Simulation summary

AFQMC on cohesion (with the RPA's size correction) run on trigonal Cs2Al2Sb2O7 (P-3m1) finished: AFQMC cohesive energy = 4.92 eV per atom, proportion of the cohesion energy arising from correlation effects = 39 %
AFQMC on cohesion (with the RPA's size correction) run on rhombohedral Ba2Mg(BO3)2 (R-3m) finished: AFQMC cohesive energy = 6.15 eV per atom, proportion of the cohesion energy arising from correlation effects = 30 %